Calculated properties

FeN [P63mc] | DFT-r2SCAN | total spin moment 0.00 μB/formula unit
Bi24NbAs7S48 [P1] | r2SCAN+rVV10 | total magnetic moment per formula unit 0.00 μB
FeMnSe3 [P21/m] | DFT (LDA) (remark: another spin order may be lower) | net magnetic moment per formula unit 3.48 μB
SrPb15Se16 [Im-3m] | r2SCAN+rVV10 | magnetic moment 0.00 μB per formula unit
Pb4Fe3ScO4(BO3)4 [P-1] | r2SCAN+U+rVV10 | net magnetic moment 5.00 μB per formula unit
Ca4BiAsI2 [R-3m] | r2SCAN+rVV10 | magnetic moment per formula unit 0.00 μB
ScCdSbTe [P63mc] | DFT-r2SCAN | total spin moment per formula unit 0.00 μB
MnTe [P63/mmc] | DFT-PBE (remark: other calculations of this phase find no net moment) | total magnetic moment 2.04 μB per formula unit
W2FeB2 [P4/mbm] | DFT-r2SCAN | net magnetic moment 0.00 μB per formula unit
Mn3Mo [Immm] | optB86b-vdW (remark: another spin order may be lower) | net moment per formula unit 3.26 μB
FeGeN2 [P63/mmc] | PBEsol+SOC (remark: another spin order may be lower) | total magnetic moment 1.72 μB/formula unit
TiW2Co [Imm2] | WC (remark: another spin order may be lower) | total spin moment 1.29 μB/formula unit
Fe2CoMn [P4/mmm] | rVV10 (remark: other calculations of this phase find no net moment) | total spin moment per formula unit 7.17 μB
Ba2CoGe [Cm] | BEEF-vdW (remark: doubtful; another spin order may be lower) | magnetic moment per formula unit 1.08 μB
Sb2O4(SO4) [P-1] | DFT-HSE06 | magnetic moment 0.00 μB per formula unit
Co5Ni3Pt2 [Amm2] | DFT-HSE06 (remark: another spin order may be lower) | total magnetic moment per formula unit 13.21 μB
Sc2Co3Cu [R-3m] | DFT-r2SCAN | total magnetic moment 3.37 μB per formula unit
TaZn2Ga [P4/mmm] | DFT-r2SCAN | total magnetic moment per formula unit 0.00 μB
Co2Ge [P4/nmm] | rev-vdW-DF2 | total magnetic moment per formula unit 1.88 μB
LaPt3Se4 [Pm-3n] | DFT (LDA) | net magnetic moment 0.00 μB/formula unit
Bi2MoO5 [P1] | r2SCAN+rVV10 | total magnetic moment 0.00 μB per formula unit
La3Se4 [I-43d] | DFT-r2SCAN | magnetic moment 0.00 μB per formula unit
PN2H [P212121] | DFT-PBE | net magnetic moment 0.00 μB per formula unit
LaAl2Si2 [P-3m1] | DFT-r2SCAN | total spin moment 0.00 μB per formula unit
LiBa2AlSi2 [P-4m2] | r2SCAN+rVV10 | magnetic moment 0.00 μB/formula unit
Ca3Au4Zn2Ga5 [Immm] | DFT-r2SCAN | net moment per formula unit 0.00 μB
Li2BaSn [Fm-3m] | DFT-r2SCAN | magnetic moment 0.00 μB/formula unit
Fe5CrO8 [P2/m] | DFT-r2SCAN (remark: another spin order may be lower) | total spin moment per formula unit 10.00 μB
HgGa2O4 [Pnma] | DFT-r2SCAN | magnetic moment 0.00 μB/formula unit
Mn2CuAl [C2/m] | DFT-r2SCAN | magnetic moment per formula unit 0.00 μB
LiBi3O4Cl2 [Amm2] | DFT-r2SCAN | total magnetic moment 0.00 μB/formula unit
LiZrAs2 [P4/nmm] | DFT-r2SCAN | magnetic moment 0.00 μB per formula unit